With r²SCAN+U, we obtain for triclinic Ca₄Ni₃Cr(P₂O₇)₄ [No. 1] a cell volume V of 501.2 Å³ and a number of atoms in the cell of 44.
Calculations on monoclinic ordered K₁.₅Na₀.₅N₂F [No. 8] with DFT-r2SCAN yield a cell volume V of 335.7 Å³ and a number of atoms in the cell of 20.
Calculations on orthorhombic CaZn₁₁Ti₂₄O₆₀ [No. 44] with DFT-r2SCAN yield a cell volume V of 2563 Å³, a number of atoms in the cell of 192 and a volume per atom of 13.35 Å³.
With B1WC, we obtain for Be4FeSi [F-43m] a cell volume V of 193.0 Å³ and a number of formula units Z of 4.
With MACE-MPA-0 (machine-learned potential), we obtain for cubic VMnGa₂ [No. 216] a cell volume V of 218.1 Å³ and a number of formula units Z of 4.
Calculations on tetragonal Rb₂MgGeTe₄ [No. 121] with DFT-PBEsol yield a cell volume V of 543.2 Å³ and a number of formula units Z of 2.
Calculations on hexagonal Cr₂SbBi [No. 187] with DFT-PBE yield a cell volume V of 87.30 Å³ and a number of formula units Z of 1.
With r²SCAN+rVV10, we obtain for rhombohedral ScCrS₃ [No. 148] a cell volume V (hexagonal axes) of 564.0 Å³ and a number of formula units Z of 6.
Calculations on orthorhombic Ca₂YAu₃ [No. 65] with DFT (LDA) yield a cell volume V of 258.1 Å³ and a number of atoms in the cell of 12.
With DFT-r2SCAN, we obtain for hexagonal MoTcRh₂ [No. 187] a cell volume V of 56.76 Å³, a number of formula units Z of 1 and a volume per atom of 14.19 Å³.
Calculations on orthorhombic CoO₂ [No. 60] with DFT-r2SCAN yield a cell volume V (12 atoms) of 100.4 Å³.
With DFT-r2SCAN, we obtain for CoMoCu [P4/nmm] a cell volume V of 75.37 Å³ and a number of formula units Z of 2.